DFT results

Formula	Space group	Case	Theory	Remark	Result
cobalt disilicide (111) [Fm-3m] deposited on Ti3Se4(10-10) [P63/m]	-	-	r2SCAN+rVV10	-	shortest nearest-neighbor distance across the interface 2.46 Å; contact potential difference (CPD) 1.58 eV
ordered Hf0.5Ti1.5Ga	Pmc21	neutral antisite titanium on the gallium sublattice (next to 1 Hf and 8 Ti), 24-atom cell	r2SCAN-L	-	DOS within ~0.4 eV of EF 1.165 states/eV per atom
rubidium bromide (110) [Fm-3m]/scandium oxide (110) [Ia-3] stack	-	-	r2SCAN+rVV10 with HSE06 band edges	-	VBO (RbBr relative to Sc2O3) -0.308 eV; CBO (RbBr relative to Sc2O3) -0.634 eV
beta-Ga2O3	C2/m	S on O's site next to interstitial Ga	DFT-r2SCAN	S_O–Ga_i(+7) may not be converged; S_O–Ga_i(+5) may not be converged	(7+/5+) CTL above the VBM -0.52 eV
Ca3Ag2Al	P4/mmm	-	DFT-r2SCAN	-	Ca 3d partial density of states at the Fermi level per eV per Ca atom 0.59; Ag 4d partial density of states at the Fermi level per eV per Ag atom 0.029; Al 3p partial density of states at the Fermi level per eV per Al atom 0.66
Ir2SbAsTe2	Pm	-	HISS	-	volume per atom 21.4 Å^3/atom
BL MnSe2	-	-	r2SCAN+rVV10	this method failed a lab check: work of separation	work of separation 0.304 J/m²
maleevite (BaSi2B2O8)	-	-	DFT-r2SCAN	-	mass per unit volume 3.75 g/cm^3; energy above the lowest-energy combination of other phases -14 meV atom⁻¹; cohesive energy (E_coh) 6.57 eV per atom
La2PtSe	P63/mmc	neutral Pt-on-Se antisite, 32-atom cell, from the pure elements	DFT-HSE06	doubtful: it includes the strain energy of another functional's geometry	E_f 2.33 eV
Ga2Te5	I4/m	-	r2SCAN+rVV10	-	dω/dP of the highest-frequency phonon 3.8 cm-1/GPa; mode Grüneisen parameter of the highest-frequency phonon 0.37; minimum mode Grüneisen parameter for frequencies at or above 50 cm-1 0.2; bulk modulus B 23 GPa
Rb4CuZn3F12	I4/mmm	-	r2SCAN+U	-	Cu quadrupolar coupling constant CQ (absolute value) 154 MHz; highest-frequency Cu NQR line 77.1 MHz
Na2MnSc2S6	C2/m	-	DFT-r2SCAN	-	μ_0M_s 0.15 T
ordered Rb0.5Li0.5Cl	P3121	-	DFT-r2SCAN	-	mass per unit volume 2.30 g/cm^3; energy above the lowest-energy combination of other phases 10 meV atom⁻¹; cohesive energy (E_coh) 3.38 eV per atom
MgCd3Te4	P-43m	-	r2SCAN+rVV10	-	elastic shear modulus 13.4 GPa; elastic modulus 36.2 GPa; transverse contraction ratio 0.36; mass per unit volume 5.28 g/cm^3; K 41.6 GPa; elastic anisotropy index Aᵁ 0.97
SrAgZn2In	Imm2	-	DFT-r2SCAN	-	mean atoms-in-molecules (AIM) charge on Sr 1.40 e; mean atoms-in-molecules (AIM) charge on Ag -0.78 e; mean atoms-in-molecules (AIM) charge on Zn -0.27 e; mean atoms-in-molecules (AIM) charge on In -0.09 e
Ba3Nb2O2(PO4)4	P-1	hydrogen in an interstitial position, in the growth that favours it most	r2SCAN with HSE06 band edges	-	energy of formation for net charge +1 with the electron chemical potential at the VBM -2.38 eV; energy of formation for net charge 0 with the electron chemical potential at the VBM 1.21 eV; energy of formation for net charge -1 with the electron chemical potential at the VBM 5.79 eV